Task: estimate the DFT-HSE06 result for Br<sub>5</sub>IK<sub>6</sub> (space group C2/m, No. 12).
Answer: calculated band gap E<sub>g</sub> 5.34 eV

Task: estimate the r2SCAN+U result for CrO<sub>5</sub>TiY (space group Pbam, No. 55) (evaluated at temperature T = 300 K).
Answer: lattice thermal conductivity along the a axis within a single 100 nm grain 2.9 W/mK, intragranular κ<sub>lat</sub> along the b axis (grain size 100 nm) 4.8 W/mK and κ<sub>L</sub> along c in a single 100 nm grain 3.9 W/mK

Q: What does r2SCAN+rVV10 give for C11H15Cl6NO3 (space group P21)?
A: The average QTAIM charge of C is 0.40 e, the average QTAIM charge of H is 0.12 e, the average QTAIM charge of O is -1.25 e, the average QTAIM charge of N is -1.29 e and the average QTAIM charge of Cl is -0.19 e.

Q: What does a dielectric-dependent hybrid+SOC give for the SrSnO<sub>3</sub>/K<sub>0.5</sub>Na<sub>0.5</sub>NbO<sub>3</sub> interface, strained to Ba<sub>0.5</sub>Pb<sub>0.5</sub>Hf<sub>0.25</sub>Ti<sub>0.75</sub>O<sub>3</sub> (001)?
A: The valence-band offset (first layer minus the second layer) is -0.729 eV, the calculated band gap E<sub>g</sub> of the first layer is 4.445 eV and the calculated band gap E<sub>g</sub> of the second layer is 2.926 eV.